r2SCAN run on ordered Ba₀.₇₅Sr₀.₂₅Mg₂ [No. 156] finished: energy above the convex hull = 3 meV per atom, cohesive energy (E_coh) = 1.90 eV/atom, electronic density of states at the Fermi level N(E_F) = 0.80 per eV per atom, Sommerfeld parameter γ from the bare DOS at E_F = 5.67 mJ/(mol K²), density = 2.88 g/cm3
r2SCAN run on LaPd₁₀Pt₂ [No. 69] finished: energy above the convex hull = 38 meV per atom, cohesive energy (E_coh) = 4.62 eV/atom, electronic density of states at the Fermi level N(E_F) = 1.13 per eV per atom, Sommerfeld parameter γ from the bare DOS at E_F = 34.6 mJ/(mol K²), density = 12.2 g/cm3, spin-orbit-corrected formation energy per atom = -0.293 eV/atom